Q: What does DFT (PBEsol) give for tetragonal RhWV2 (P4/mmm)?
A: The cell volume is 55.15 Å³, the number of atoms in the cell is 4 and the volume per atom is 13.79 Å³.

Task: estimate the MS-B86bl result for tetragonal Pt2B (P4/mmm).
Answer: volume of the unit cell (3 atoms) 38.26 Å³

Task: estimate the PET-MAD-S 1.6+D3(BJ) (machine-learned potential) result for AlBNSb (P-6m2).
Answer: cell volume V (Z = 1) 73.22 Å³

Task: estimate the DFT (LDA) result for monoclinic AlGaSSe2 (Cc).
Answer: unit cell volume 454.9 Å³, number of formula units Z 4 and volume per atom 22.74 Å³